Within HSE06 hybrid DFT, CrO [R-3m] is found to have a computed min. direct gap of 0.68 eV and a crystal density of 4.95 g cm⁻³.
Within r²SCAN+D4, bismuth chloride (BiCl₃) [P6₃, no. 173] is found to have a computed min. direct gap of 3.89 eV.
SiHF3 [Pnma] was studied in HSE06 hybrid DFT, where its computed min. direct gap equals 10.41 eV.
Within HSE06 hybrid DFT, ordered SrSe₀.₇₅S₀.₂₅ [R-3m, no. 166] is found to have a computed min. direct gap of 3.70 eV.
Within HSE06 hybrid DFT, θ-alumina is found to have a computed min. direct gap of 6.91 eV, a crystal density of 3.62 g cm⁻³ and an energy relative to competing phases of 20 meV per atom. As measured, Al2O3 (C2/m) has a density of 3.56 g/cm³ (θ, monoclinic). As measured, Al2O3 (α (sapphire), R-3c) has a band gap of 8.8 eV.
delafossite YCuO2 [R-3m] was studied in HSE06 hybrid DFT, where its computed min. direct gap equals 4.01 eV.
RhBaCsH₆ [F-43m, no. 216] was studied in HSE06 hybrid DFT, where its computed min. direct gap equals 4.02 eV.
Within HSE06 hybrid DFT, CsLiCl₂O₈ [C2, no. 5] is found to have a computed min. direct gap of 7.81 eV, a crystal density of 2.64 g cm⁻³ and an energy relative to competing phases of 90 meV per atom.
sodium azide (NaN₃) [I4/mcm, no. 140] was studied in r2SCAN meta-GGA, where its computed min. direct gap equals 4.02 eV.
Within HSE06+D3, NaMg2InCl6 [P21/m] is found to have a computed min. direct gap of 4.38 eV, a crystal density of 2.98 g cm⁻³ and an energy relative to competing phases of 40 meV per atom.
Within r2SCAN meta-GGA, Nd₃GdB₄O₁₂ [P1, no. 1] (remark: 4f levels left out) is found to have a computed min. direct gap of 4.73 eV.
Within HSE06 hybrid DFT, AlCu₂NaP₂ [Ibam, no. 72] is found to have a computed min. direct gap of 2.17 eV.